Simulation summary

Calculations on Rb2K2HgSb2 [R-3m] with r²SCAN+rVV10 yield a shortest Hg–Sb distance of 2.66 angstrom, a shortest K–Sb distance of 3.47 angstrom and a shortest Rb–Sb distance of 3.74 angstrom.

Calculations on ordered Ta₀.₂Nb₀.₈ [I4/m] with DFT-r2SCAN yield a nearest-neighbour Nb–Nb distance of 2.83 angstrom and a shortest Ta–Nb distance of 2.88 angstrom.